Within r²SCAN, orthorhombic Mg₅Rh₂Ag (space group Pbam, #55) is found to have a spectral reflectance R(λ) at 450 nm of 53 %, a spectral reflectance R(λ) at 550 nm of 51 %, a spectral reflectance R(λ) at 633 nm of 52 % and a spectral reflectance R(λ) at 650 nm of 53 %.